compound & space group & method & elastic constant C$_{11}$ [GPa] & elastic constant C$_{12}$ [GPa] & elastic constant C$_{13}$ [GPa] & elastic constant C$_{33}$ [GPa] & elastic constant C$_{44}$ [GPa] & elastic constant C$_{66}$ [GPa] \\
\hline
Ba3CrO5 & I4/mcm & r²SCAN+U & 115 & 45.5 & 64.1 & 130 & 50.6 & 34.8 \\